Calculated properties

Task: estimate the DFT-PBEsol result for the cubic intermetallic ZrCu4Ag(210) surface (space group F-43m, No. 216).
Answer: surface energy γ 2.03 J/m2

Task: estimate the DFT (r2SCAN) result for the (0001) surface of CsHgTeO3 (space group R-3m).
Answer: surface energy γ 0.18 J/m2

Task: estimate the DFT (r2SCAN) result for the (110) surface of SrCa2LaMnFeNb2O12 (space group Cc) (remark: may be polar).
Answer: surface energy γ 1.11 J/m2

Task: estimate the DFT (r2SCAN) result for the (110) surface of MgSnN2 (space group Pna21) (remark: may be polar).
Answer: surface energy γ 1.84 J/m2

Task: estimate the r2SCAN+rVV10 result for the tetragonal LaCuOS(101) surface (space group P4/nmm, No. 129).
Answer: surface energy γ 0.98 J/m2

Task: estimate the PET-OMat-S (machine-learned potential) result for the orthorhombic intermetallic RhCo5Ni2(100) surface (space group Pmmn, No. 59) (4.0 Å slab).
Answer: surface energy γ 1.99 J/m2

Q: What does DFT (r2SCAN) give for the trigonal Ti3Nb2C3N2(01-11) surface (space group P-3m1, No. 164)?
A: The surface energy γ is 2.32 J/m2.

Task: estimate the DFT (r2SCAN) result for the (010) surface plane of monoclinic Zn3Mo2O9 (zinc molybdenum oxide) (space group P2_1/m, No. 11).
Answer: surface energy γ 0.50 J/m2

Task: estimate the PET-MAD-S 1.6 (machine-learned potential) result for the monoclinic intermetallic Sr2Pd2In3(001) surface (space group C2/m, No. 12) (7.0 Å slab).
Answer: surface energy γ 0.96 J/m2

Q: What does DFT (r2SCAN) give for the (011) surface plane of orthorhombic Li4Nd3Ge4 (lithium neodymium germanide) (space group Immm, No. 71) (LiNd termination above Ge)?
A: The surface energy γ is 1.07 J/m2.

Task: estimate the DFT (r2SCAN) result for the (30-1) surface plane of monoclinic Fe5B2 (iron boride) (space group C2/c, No. 15).
Answer: surface energy γ 2.70 J/m2

Q: What does DFT-PBEsol give for the (001) surface of Cu4Al (space group P21/m) (12.7 Å film)?
A: The surface energy γ is 1.95 J/m2.

Task: estimate the DFT (LDA) result for the cubic intermetallic LiCd3(110) surface (space group Pm-3m, No. 221).
Answer: surface energy γ 0.80 J/m2

Task: estimate the r2SCAN+rVV10 result for the monoclinic ordered Cs2.5Rb0.5InBiAs(100) surface (space group Cm, No. 8).
Answer: surface energy γ 0.17 J/m2

Q: What does DFT (r2SCAN) give for the (121) surface plane of orthorhombic YAlO3 (yttrium aluminum oxide) (space group Pnma, No. 62)?
A: The surface energy γ is 1.66 J/m2.

Task: estimate the DFT (r2SCAN) result for the (100) surface of MoSi2-type Hf2Cu (space group I4/mmm).
Answer: surface energy γ 2.25 J/m2

Task: estimate the DFT (r2SCAN) result for the (10-11) surface plane of rhombohedral Ti2In2N (titanium indium nitride) (space group R-3m, No. 166) (8.1 Å slab).
Answer: surface energy γ 1.68 J/m2

Task: estimate the DFT (r2SCAN) result for the (110) surface plane of YAG (Y3Al5O12) (space group Ia-3d, No. 230) (a half-occupied layer of Al termination above O).
Answer: surface energy γ 2.24 J/m2

Q: What does DFT (r2SCAN) give for the monoclinic ordered CdSnAs1.5P0.5(110) surface (space group C2, No. 5)?
A: The surface energy γ is 0.69 J/m2.

Task: estimate the DFT (LDA) result for the (11-20) surface plane of rhombohedral NaZrS2 (sodium zirconium sulfide) (space group R-3m, No. 166) (7.2 Å slab) (remark: doubtful: it includes the strain energy of another functional's geometry).
Answer: surface energy γ 0.94 J/m2

Q: What does DFT (r2SCAN) give for the TiAl3-type Pd3Tl(213) surface (space group I4/mmm, No. 139)?
A: The surface energy γ is 1.30 J/m2.

Task: estimate the DFT (r2SCAN) result for the trigonal InPO4(10-10) surface (space group P3_121, No. 152) (remark: perhaps lowered by a distortion).
Answer: surface energy γ 0.84 J/m2

Q: What does DFT (r2SCAN) give for the ordered Hf0.5Zr0.5O2(211) surface (space group P2_12_12_1, No. 19)?
A: The surface energy γ is 1.29 J/m2.

Q: What does DFT (r2SCAN) give for the (001) surface of Ti4O5 (space group I4/m) (6.2 Å film)?
A: The surface energy γ is 1.27 J/m2.